Formula & Symmetry & Functional & Result \\
\hline
NpS2I2 & C2/m & r2SCAN+rVV10 & iodine electric field gradient (Vzz) -15.1 ×10²¹ V/m²; EFG asymmetry parameter η at the I site 0.61; magnitude of the I quadrupole coupling constant 250 MHz; max. NQR freq. (I) 70.7 MHz \\
Sc2SnTe & #141 & r2SCAN+rVV10 & scandium electric field gradient (Vzz) -2.03 ×10²¹ V/m²; EFG asymmetry parameter η at the Sc site 0.94; magnitude of the Sc quadrupole coupling constant 10.8 MHz; max. NQR freq. (Sc) 2.09 MHz; tin electric field gradient (Vzz) -1.88 ×10²¹ V/m²; EFG asymmetry parameter η at the Sn site 0.00 \\
Ba2SiAs3 & #64 & r2SCAN+rVV10 & silicon electric field gradient (Vzz) -3.48 ×10²¹ V/m²; EFG asymmetry parameter η at the Si site 0.91 \\
CaIrZn & #74 & r2SCAN & calcium electric field gradient (Vzz) -1.15 ×10²¹ V/m²; EFG asymmetry parameter η at the Ca site 0.72; magnitude of the Ca quadrupole coupling constant 1.14 MHz; max. NQR freq. (Ca) 0.230 MHz; zinc electric field gradient (Vzz) 9.18 ×10²¹ V/m²; EFG asymmetry parameter η at the Zn site 0.99 \\
Mn(SO2)2(AsF6)2 & #43 & r2SCAN+U & manganese electric field gradient (Vzz) -1.55 ×10²¹ V/m²; EFG asymmetry parameter η at the Mn site 0.93; magnitude of the Mn quadrupole coupling constant 12.4 MHz; max. NQR freq. (Mn) 3.31 MHz; arsenic electric field gradient (Vzz) -5.32 ×10²¹ V/m²; EFG asymmetry parameter η at the As site 0.41 \\
ScGeSi & #63 & r2SCAN & scandium electric field gradient (Vzz) -0.58 ×10²¹ V/m²; EFG asymmetry parameter η at the Sc site 0.28; magnitude of the Sc quadrupole coupling constant 3.09 MHz; max. NQR freq. (Sc) 0.657 MHz; germanium electric field gradient (Vzz) -10.9 ×10²¹ V/m²; EFG asymmetry parameter η at the Ge site 0.04 \\
Ca2Mg & #139 & r2SCAN & calcium electric field gradient (Vzz) -0.11 ×10²¹ V/m²; EFG asymmetry parameter η at the Ca site 0.00; magnitude of the Ca quadrupole coupling constant 0.110 MHz; max. NQR freq. (Ca) 0.023 MHz; magnesium electric field gradient (Vzz) 0.09 ×10²¹ V/m²; EFG asymmetry parameter η at the Mg site 0.00 \\
BaMgAuSn2 & I-4m2 & r2SCAN & barium electric field gradient (Vzz) 2.31 ×10²¹ V/m²; EFG asymmetry parameter η at the Ba site 0.00; magnitude of the Ba quadrupole coupling constant 13.2 MHz; max. NQR freq. (Ba) 6.59 MHz; magnesium electric field gradient (Vzz) -0.97 ×10²¹ V/m²; EFG asymmetry parameter η at the Mg site 0.00 \\